Simulation summary

At the MACE-MPA-0 (machine-learned potential) level, CaTlO₆I in P312, No. 149 shows a unit-cell volume (9 atoms) of 132.0 Å³ and a volume per atom of 14.66 Å³. At the r2SCAN+D4+SOC level, AgSbTe in C2/m, No. 12 shows a cell volume V (12 atoms) of 338.0 Å³ and a volume per atom of 28.17 Å³. At the DFT-r2SCAN level, HfCu₂Au in Pmmn, No. 59 shows a unit-cell volume (8 atoms) of 121.4 Å³. According to DFT (LDA), InSbSeTe₂ in C2/m, No. 12 has a unit cell volume of 572.1 Å³ and a number of atoms in the cell of 20.